TlGeTe2 (P21/c) by r2SCAN+rVV10 => volume of the unit cell (Z = 8) 1129 Å³, volume per atom 35.27 Å³
SiGe (P3m1) by SevenNet-l3i5 (machine-learned potential) => volume of the unit cell 131.8 Å³, number of atoms in the cell 6, volume per atom 21.96 Å³
SnCuNi2 (Fm-3m) by GGA-PBEsol => volume of the unit cell (16 atoms) 204.8 Å³
Mg2GeSiN4 (I-42m) by HSE => volume of the unit cell (16 atoms) 175.8 Å³
Sr3GeSe (P3m1) by MACE-MPA-0 (machine-learned potential) => volume of the unit cell (Z = 1) 180.0 Å³
baddeleyite TiO2 by HSE => volume of the unit cell 115.2 Å³, number of formula units Z 4, volume per atom 9.597 Å³
Pd14TaZr (P4/mmm) by r²SCAN => volume of the unit cell 244.8 Å³, number of atoms in the cell 16, volume per atom 15.30 Å³
Ba2MnScO5 (Pnma) by r2SCAN+U => volume of the unit cell 535.0 Å³, number of atoms in the cell 36
ZrIrAs (Imm2) by r²SCAN => volume of the unit cell (Z = 4) 208.9 Å³
ScPtTmO5 (P3m1) by r²SCAN => volume of the unit cell 759.7 Å³, number of atoms in the cell 64
Mg4AgIn5 (P4/mmm) by GGA-PBEsol => volume of the unit cell 218.6 Å³, number of formula units Z 1
CdNi4Mn2Si (R-3m) by SevenNet-l3i5 (machine-learned potential) => volume of the unit cell (hexagonal axes) 302.2 Å³, number of formula units Z 3
SnLa2O (I-42d) by r²SCAN => volume of the unit cell 441.3 Å³, number of formula units Z 4, volume per atom 27.58 Å³
Ba2ZrPbO6 (C2/m) by GGA-PBEsol => volume of the unit cell 300.1 Å³, number of atoms in the cell 20
AlCr2B (P63/mmc) by HSE => volume of the unit cell (8 atoms) 88.41 Å³
Bi2TlLiK2 (Ibam) by r²SCAN => volume of the unit cell 829.7 Å³, number of atoms in the cell 24